| compound | symmetry | method | conventional cell volume (hexagonal axes, Z = 3) [Å³] |
|---|---|---|---|
| TiBiSc2O6 | R3 | PBEsol | 369.1 |